Calculated properties

crystal	space group	functional	energy of formation [eV per atom]
CuPdTe2	P-3m1	DFT-PBEsol	-0.2